First-principles data

W3Ti (Fm-3m), interstitial O by r2SCAN meta-GGA → ΔV_rel(O_i) 7.0 Å^3, total magnetic moment of the cell with one extra O atom relative to the pristine cell 0.00 μB